{"formula": "YSc5Ni4", "sg": "P4/mmm", "xc": "r2SCAN", "calculated bandgap energy [eV]": 0.00}
{"formula": "Ba2PdGa3Ge4", "sg": "P-4m2", "xc": "r2SCAN", "avg. Bader charge (Ba) [e]": 1.25, "avg. Bader charge (Pd) [e]": -0.61, "avg. Bader charge (Ga) [e]": 0.03, "avg. Bader charge (Ge) [e]": -0.50}